Computed values

francium cesium platinum hydride (Fr₃CsPt₂H₄) [Amm2, no. 38] by GGA-PBEsol -> unit-cell volume (Z = 2) 514.5 Å³
intermetallic MoCo₅RhGa [Pmmm, no. 47] by GGA-PBEsol -> cell volume V (8 atoms) 91.45 Å³, volume per atom 11.43 Å³
intermetallic ZrIn₂Zn [I4/mmm, no. 139] by r²SCAN -> unit cell volume 165.0 Å³, number of formula units Z 2
intermetallic NbPtCu₄ [F4̄3m, no. 216] by GGA-PBEsol -> unit cell volume (Z = 4) 304.4 Å³
ε-titanium monoxide by r2SCAN+rVV10 -> unit cell volume (6 atoms) 61.14 Å³
nickel gallium fluoride (NiGaF₅) [Immm, no. 71] by r²SCAN -> unit cell volume (14 atoms) 171.9 Å³
intermetallic La₂MnPd₉ [P4/mmm, no. 123] by r²SCAN -> conventional cell volume 208.4 Å³, number of formula units Z 1
barium zinc silicide (BaZnSi) [P6₃/mmc, no. 194] by GGA-PBEsol -> cell volume V 155.1 Å³, number of atoms in the cell 6
Cr6N [P-31m] by BLYP -> volume of the unit cell 78.95 Å³, number of atoms in the cell 7
rhombohedral antimony selenide [R3̄m, no. 166] by DFT-LDA -> unit cell volume (hexagonal axes) 394.5 Å³, number of atoms in the cell 15, volume per atom 26.30 Å³
Ag4BrCl3 [Amm2] by GGA-PBEsol -> volume of the conventional unit cell 440.4 Å³, number of formula units Z 2, volume per atom 27.52 Å³
palladium platinum selenide (Pd₁₄PtSe) [Amm2, no. 38] by r²SCAN -> cell volume V (Z = 2) 486.1 Å³